DFT results

* Pd4AuTl3Se2 (I4/mmm): r2SCAN+rVV10 volume of the conventional unit cell (Z = 2) 411.0 Å³
* Nb3Pd (Pm-3n): PET-OMAD-S (machine-learned potential) volume of the conventional unit cell 135.3 Å³, number of formula units Z 2
* Ra3GaN3 (Pnma): r²SCAN volume of the conventional unit cell 702.8 Å³, number of atoms in the cell 28
* Na3Li3CdBr8 (C2/m): SevenNet-l3i5+D3(BJ) (machine-learned potential) volume of the conventional unit cell (Z = 2) 731.2 Å³